Computed values

crystal & symmetry & method & remark & result \\
\hline
amorphous Ni50W38B12 & - & DFT (r2SCAN) & a learned potential made the glass; this method failed its lab check & total thermal conductivity λ at T = 100 K 2.14 W/(m·K); total thermal conductivity λ at T = 150 K 3.06 W/(m·K); total thermal conductivity λ at T = 200 K 3.94 W/(m·K); total thermal conductivity λ at T = 250 K 4.80 W/(m·K); total thermal conductivity λ at T = 400 K 7.35 W/(m·K); total thermal conductivity λ at T = 500 K 9.07 W/(m·K) \\
YIrGe₂ & Cmcm, orthorhombic & HSEsol & - & N(E) within ~0.2 eV of EF 0.335 states/eV per atom \\